{"compound": "Mn2ZnF6", "space_group": "No. 12", "method": "HSE", "volume of the unit cell (36 atoms) [Å³]": 459.0}
{"compound": "Ta3Ti", "space_group": "No. 225", "method": "HSE", "volume of the unit cell (16 atoms) [Å³]": 285.2, "volume per atom [Å³]": 17.83}
{"compound": "V2TiEuO8", "space_group": "No. 5", "method": "r²SCAN", "volume of the unit cell [Å³]": 335.3, "number of formula units Z": 2}
{"compound": "WErO4", "space_group": "No. 65", "method": "HSE", "volume of the unit cell (Z = 2) [Å³]": 154.2}
{"compound": "SrMgHfZrO6", "space_group": "Pmm2", "method": "PET-MAD-S 1.6 (machine-learned potential)", "volume of the unit cell [Å³]": 141.9, "number of atoms in the cell": 10}
{"compound": "W4CrSc", "space_group": "No. 8", "method": "HSE", "volume of the unit cell (12 atoms) [Å³]": 189.1, "volume per atom [Å³]": 15.76}
{"compound": "IrRh4Ni5", "space_group": "No. 12", "method": "r²SCAN", "volume of the unit cell [Å³]": 248.4, "number of atoms in the cell": 20}
{"compound": "double perovskite TiCa2SiO6", "method": "r2SCAN+D3(BJ)", "volume of the unit cell (Z = 4) [Å³]": 403.4}